Calculated properties

Task: estimate the r²SCAN result for Zr2Co12P7 in P-6.
Answer: magnetic moment 7.36 μB/formula unit

Task: estimate the r²SCAN result for Pt2GaB2 in #12.
Answer: total magnetic moment 0.00 μB/formula unit

Q: What does LDA give for ScTa3C4 in Pm-3m?
A: The total magnetic moment per formula unit is 0.00 μB.

Q: What does PBEsol+SOC give for UNi2B2C in #139?
A: The total magnetic moment is 0.00 μB/formula unit.

Task: estimate the r²SCAN result for TbNiBC in #129 (remark: 4f moments left out).
Answer: total spin moment 0.00 μB per formula unit

Task: estimate the r²SCAN+rVV10 result for thallous borohydride in #216.
Answer: total spin moment 0.00 μB/formula unit

Task: estimate the r²SCAN+rVV10 result for Ag2MgSiSe4 in #82.
Answer: net magnetic moment 0.00 μB/formula unit

Q: What does PBEsol give for ZnFeO2 in Pmmm?
A: The net magnetic moment is 0.00 μB per formula unit.

Task: estimate the r²SCAN result for PdSb2 in Fm-3m.
Answer: net magnetic moment 0.00 μB per formula unit

Q: What does r²SCAN give for monoclinic zinc diphosphide?
A: The total spin moment is 0.00 μB per formula unit.

Q: What does HSE12s give for Hf5VNb2Co4 in #139 (remark: another spin order may be lower)?
A: The magnetic moment per formula unit is 5.95 μB.

Q: What does r²SCAN+U give for Rb3CoF6 in P21/c (remark: the magnetic order is undecided)?
A: The magnetic moment is 0.00 μB per formula unit.